Calculated properties

[r²SCAN] Hf2TiFe3 (space group P4/mmm, #123): bulk modulus = 152 GPa
[PET-OMat-S (machine-learned potential)] calcium metatantalate (space group P4/mmm, #123): bulk modulus = 199 GPa
[r²SCAN+U] Ba4SrFeW2O12 (space group P2/m, #10): bulk modulus = 122 GPa
[PBEsol] Sc4RhPd3 (space group P4/mmm, #123): bulk modulus = 130 GPa